First-principles data

At the r²SCAN level, K3PO4 (Pnma) shows an electron effective mass m_n* (density of states) of 0.56 m_0, an effective DOS N_c (T = 300 K) of 1.1e+19 per cm³, an energy difference between the first and second conduction bands of 0.80 eV, a hole effective mass of 13 m_0, a valence-band density-of-states effective mass of 11 m_0 and a valence-band effective DOS at 300 K of 9.7e+20 per cm³.
At the r²SCAN+rVV10 level, SrAgRbCl₄ (P2₁/m, #11) shows an electron effective mass m_n* (density of states) of 0.46 m_0, an effective DOS N_c (T = 300 K) of 7.9e+18 per cm³, an energy difference between the first and second conduction bands of 1.38 eV, a hole effective mass of 2.2 m_0, a valence-band density-of-states effective mass of 5.9 m_0 and a valence-band effective DOS at 300 K of 3.6e+20 per cm³.
According to r²SCAN, La2HgO2S2 (P42/nmc) has an electron effective mass m_n* (density of states) of 0.40 m_0, an effective DOS N_c (T = 300 K) of 6.3e+18 per cm³, an energy difference between the first and second conduction bands of 0.17 eV, a hole effective mass of 0.99 m_0, a valence-band density-of-states effective mass of 1.7 m_0 and a valence-band effective DOS at 300 K of 5.8e+19 per cm³.
At the r²SCAN+U level, dichromium pentafluoride (C2/c, #15) shows an electron effective mass m_n* (density of states) of 5.7 m_0, an effective DOS N_c (T = 300 K) of 3.4e+20 per cm³, an energy of the next same-spin conduction band above the lowest conduction band of 0.57 eV, a hole effective mass of 10 m_0, a valence-band density-of-states effective mass of 13 m_0 and a valence-band effective DOS at 300 K of 1.1e+21 per cm³.
According to r²SCAN, Ce₂N₂Se (P3̄m1, #164) has an electron effective mass m_n* (density of states) of 4.0 m_0, an effective DOS N_c (T = 300 K) of 2e+20 per cm³, an energy difference between the first and second conduction bands of 0.19 eV, a hole effective mass of 1.5 m_0, a valence-band density-of-states effective mass of 4.4 m_0 and a valence-band effective DOS at 300 K of 2.3e+20 per cm³.
At the r²SCAN+rVV10 level, RhY₇Br₁₂ (R3̄, #148) shows an electron effective mass m_n* (density of states) of 6.9 m_0, an effective DOS N_c (T = 300 K) of 4.5e+20 per cm³, an energy difference between the first and second conduction bands of 0.13 eV, a hole effective mass of 1.9 m_0, a valence-band density-of-states effective mass of 5.5 m_0 and a valence-band effective DOS at 300 K of 3.3e+20 per cm³.
At the r²SCAN level, Ca2HfTiN4 (P2/m) shows an electron effective mass m_n* (density of states) of 0.62 m_0, an effective DOS N_c (T = 300 K) of 1.2e+19 per cm³, an energy difference between the first and second conduction bands of 0.00 eV, a hole effective mass of 0.45 m_0, a valence-band density-of-states effective mass of 0.64 m_0 and a valence-band effective DOS at 300 K of 1.3e+19 per cm³.
At the r²SCAN level, BiAgFr₂F₆ (Fm3̄m, #225) shows an electron effective mass m_n* (density of states) of 2.2 m_0, an effective DOS N_c (T = 300 K) of 8.5e+19 per cm³, an energy difference between the first and second conduction bands of 1.24 eV, a hole effective mass of 0.95 m_0, a valence-band density-of-states effective mass of 2.3 m_0 and a valence-band effective DOS at 300 K of 8.8e+19 per cm³.
At the r²SCAN level, Ca3Ac2PuN6 (C2/m) shows an electron effective mass m_n* (density of states) of 6.6 m_0, an effective DOS N_c (T = 300 K) of 4.2e+20 per cm³, an energy of the next same-spin conduction band above the lowest conduction band of 0.07 eV, a hole effective mass of 4.4 m_0, a valence-band density-of-states effective mass of 5.3 m_0 and a valence-band effective DOS at 300 K of 3e+20 per cm³.
According to r²SCAN+U+rVV10, VCdRbCl₆ (C2, #5) has an electron effective mass m_n* (density of states) of 12 m_0, an effective DOS N_c (T = 300 K) of 1e+21 per cm³, an energy of the next same-spin conduction band above the lowest conduction band of 1.18 eV, a hole effective mass of 16 m_0, a valence-band density-of-states effective mass of 8.7 m_0 and a valence-band effective DOS at 300 K of 6.5e+20 per cm³.
At the r²SCAN+rVV10 level, C₇H₁₁NO₅ (P1̄, #2) shows an electron effective mass m_n* (density of states) of 9.4 m_0, an effective DOS N_c (T = 300 K) of 7.2e+20 per cm³, an energy difference between the first and second conduction bands of 0.39 eV, a hole effective mass of 9.2 m_0, a valence-band density-of-states effective mass of 12 m_0 and a valence-band effective DOS at 300 K of 1e+21 per cm³.
According to r²SCAN+rVV10, CsTl2SeF (P21/m) has an electron effective mass m_n* (density of states) of 0.59 m_0, an effective DOS N_c (T = 300 K) of 1.1e+19 per cm³, an energy difference between the first and second conduction bands of 0.74 eV, a hole effective mass of 0.49 m_0, a valence-band density-of-states effective mass of 1.3 m_0 and a valence-band effective DOS at 300 K of 3.8e+19 per cm³.
At the r²SCAN level, calcium nitride chloride (R3̄m, #166) shows an electron effective mass m_n* (density of states) of 1.4 m_0, an effective DOS N_c (T = 300 K) of 4.3e+19 per cm³, an energy difference between the first and second conduction bands of 1.75 eV, a hole effective mass of 5.6 m_0, a valence-band density-of-states effective mass of 22 m_0 and a valence-band effective DOS at 300 K of 2.6e+21 per cm³.
According to r²SCAN+rVV10, Ag₂BaGeSe₂S₂ (C2, #5) has an electron effective mass m_n* (density of states) of 0.20 m_0, an effective DOS N_c (T = 300 K) of 2.3e+18 per cm³, an energy difference between the first and second conduction bands of 2.04 eV, a hole effective mass of 0.50 m_0, a valence-band density-of-states effective mass of 0.51 m_0 and a valence-band effective DOS at 300 K of 9.2e+18 per cm³.
At the r²SCAN level, Ra₂RbIO₆ (R3̄, #148) shows an electron effective mass m_n* (density of states) of 0.46 m_0, an effective DOS N_c (T = 300 K) of 7.8e+18 per cm³, an energy difference between the first and second conduction bands of 2.46 eV, a hole effective mass of 3.7 m_0, a valence-band density-of-states effective mass of 7.5 m_0 and a valence-band effective DOS at 300 K of 5.1e+20 per cm³.
According to r²SCAN, RuZnLa₂O₆ (R3̄, #148) has an electron effective mass m_n* (density of states) of 2.9 m_0, an effective DOS N_c (T = 300 K) of 1.2e+20 per cm³, an energy of the next same-spin conduction band above the lowest conduction band of 0.24 eV, an opposite-spin CB edge relative to the overall CB minimum of 1.54 eV, a hole effective mass of 6.2 m_0 and a valence-band density-of-states effective mass of 8.8 m_0.
According to r²SCAN+rVV10, C₃H₄N₄ (P1̄, #2) has an electron effective mass m_n* (density of states) of 9.1 m_0, an effective DOS N_c (T = 300 K) of 6.9e+20 per cm³, an energy difference between the first and second conduction bands of 0.13 eV, a hole effective mass of 1.9 m_0, a valence-band density-of-states effective mass of 2.7 m_0 and a valence-band effective DOS at 300 K of 1.1e+20 per cm³.
At the r²SCAN level, pyrochlore Ru₂Tm₂O₇ shows an electron effective mass m_n* (density of states) of 1.2 m_0, an effective DOS N_c (T = 300 K) of 3.2e+19 per cm³, an energy of the next same-spin conduction band above the lowest conduction band of 0.28 eV, a hole effective mass of 2.0 m_0, a valence-band density-of-states effective mass of 1.9 m_0 and a valence-band effective DOS at 300 K of 6.4e+19 per cm³.
According to r²SCAN, BaSiH₆ (R3̄m, #166) has an electron effective mass m_n* (density of states) of 0.48 m_0, an effective DOS N_c (T = 300 K) of 8.3e+18 per cm³, an energy difference between the first and second conduction bands of 0.86 eV, a hole effective mass of 1.0 m_0, a valence-band density-of-states effective mass of 3.6 m_0 and a valence-band effective DOS at 300 K of 1.7e+20 per cm³.
According to r²SCAN, SrMgSnP₂O₈ (P1̄, #2) has an electron effective mass m_n* (density of states) of 3.9 m_0, an effective DOS N_c (T = 300 K) of 1.9e+20 per cm³, an energy difference between the first and second conduction bands of 0.66 eV, a hole effective mass of 2.8 m_0, a valence-band density-of-states effective mass of 6.5 m_0 and a valence-band effective DOS at 300 K of 4.1e+20 per cm³.
According to r²SCAN+rVV10, C₈H₁₆N₂O₂ (P2₁/c, #14) has an electron effective mass m_n* (density of states) of 8.5 m_0, an effective DOS N_c (T = 300 K) of 6.2e+20 per cm³, an energy difference between the first and second conduction bands of 0.00 eV, a hole effective mass of 7.2 m_0, a valence-band density-of-states effective mass of 13 m_0 and a valence-band effective DOS at 300 K of 1.2e+21 per cm³.
At the r²SCAN level, orthorhombic ytterbium(III) fluoride shows an electron effective mass m_n* (density of states) of 23 m_0, an effective DOS N_c (T = 300 K) of 2.7e+21 per cm³, an energy of the next same-spin conduction band above the lowest conduction band of 0.00 eV, a valence-band density-of-states effective mass of 22 m_0, a valence-band effective DOS at 300 K of 2.6e+21 per cm³ and a VB1–VB2 splitting in the spin channel of the VBM of 0.00 eV.
According to r²SCAN+rVV10, HgTl₂SiS₄ (I4̄2m, #121) has an electron effective mass m_n* (density of states) of 0.60 m_0, an effective DOS N_c (T = 300 K) of 1.2e+19 per cm³, an energy difference between the first and second conduction bands of 1.37 eV, a hole effective mass of 0.96 m_0, a valence-band density-of-states effective mass of 1.8 m_0 and a valence-band effective DOS at 300 K of 5.8e+19 per cm³.
At the r²SCAN+rVV10 level, C₁₂H₁₁IN₂O (P1̄, #2) shows an electron effective mass m_n* (density of states) of 6.8 m_0, an effective DOS N_c (T = 300 K) of 4.4e+20 per cm³, an energy difference between the first and second conduction bands of 0.09 eV, a hole effective mass of 6.1 m_0, a valence-band density-of-states effective mass of 5.0 m_0 and a valence-band effective DOS at 300 K of 2.8e+20 per cm³.
According to r²SCAN+rVV10, UBa₂Rb₂S₆ (C2/m, #12) has an electron effective mass m_n* (density of states) of 29 m_0, an effective DOS N_c (T = 300 K) of 4e+21 per cm³, an energy difference between the first and second conduction bands of 0.33 eV, a hole effective mass of 2.1 m_0, a valence-band density-of-states effective mass of 3.8 m_0 and a valence-band effective DOS at 300 K of 1.8e+20 per cm³.
At the r²SCAN level, La2ZrN2S2 (I4/mmm) shows an electron effective mass m_n* (density of states) of 0.92 m_0, an effective DOS N_c (T = 300 K) of 2.2e+19 per cm³, an energy difference between the first and second conduction bands of 0.10 eV, a hole effective mass of 0.46 m_0, a valence-band density-of-states effective mass of 1.1 m_0 and a valence-band effective DOS at 300 K of 2.9e+19 per cm³.
According to r²SCAN, KH2PO3S (Cm) has an electron effective mass m_n* (density of states) of 0.46 m_0, an effective DOS N_c (T = 300 K) of 7.8e+18 per cm³, an energy difference between the first and second conduction bands of 1.47 eV, a hole effective mass of 7.4 m_0, a valence-band density-of-states effective mass of 13 m_0 and a valence-band effective DOS at 300 K of 1.2e+21 per cm³.
According to r²SCAN+U+rVV10, MoO₅As (P4/n, #85) has an electron effective mass m_n* (density of states) of 11 m_0, an effective DOS N_c (T = 300 K) of 8.6e+20 per cm³, an energy of the next same-spin conduction band above the lowest conduction band of 0.00 eV, a hole effective mass of 9.1 m_0, a valence-band density-of-states effective mass of 13 m_0 and a valence-band effective DOS at 300 K of 1.1e+21 per cm³.
At the r²SCAN level, ordered Mg₀.₁₂₅Cd₀.₈₇₅O (P3m1, #156) shows an electron effective mass m_n* (density of states) of 0.13 m_0, an effective DOS N_c (T = 300 K) of 1.2e+18 per cm³, an energy difference between the first and second conduction bands of 4.08 eV, a hole effective mass of 2.0 m_0, a valence-band density-of-states effective mass of 3.2 m_0 and a valence-band effective DOS at 300 K of 1.5e+20 per cm³.
At the r²SCAN level, CrCu₂Cs₂S₄ (P4₂/mcm, #132) shows an electron effective mass m_n* (density of states) of 0.57 m_0, an effective DOS N_c (T = 300 K) of 1.1e+19 per cm³, an energy of the next same-spin conduction band above the lowest conduction band of 0.38 eV, an opposite-spin CB edge relative to the overall CB minimum of 0.70 eV, a hole effective mass of 1.2 m_0 and a valence-band density-of-states effective mass of 0.95 m_0.
At the r²SCAN level, AuHo₃O₆ (P1̄, #2) shows an electron effective mass m_n* (density of states) of 2.6 m_0, an effective DOS N_c (T = 300 K) of 1e+20 per cm³, an energy difference between the first and second conduction bands of 3.11 eV, a hole effective mass of 2.1 m_0, a valence-band density-of-states effective mass of 2.5 m_0 and a valence-band effective DOS at 300 K of 9.8e+19 per cm³.
At the r²SCAN+rVV10 level, In₂NaCsI₄ (P2/m, #10) shows an electron effective mass m_n* (density of states) of 0.49 m_0, an effective DOS N_c (T = 300 K) of 8.6e+18 per cm³, an energy difference between the first and second conduction bands of 0.74 eV, a hole effective mass of 1.3 m_0, a valence-band density-of-states effective mass of 1.8 m_0 and a valence-band effective DOS at 300 K of 6e+19 per cm³.